Calculated properties

rSCAN predicts that a neutral Ti vacancy (site 1 of 2) in Ti6ZnBi [P-6m2] (24-atom cell) has a density of states within about 0.4 eV of the Fermi energy of 1.143 states/eV per atom.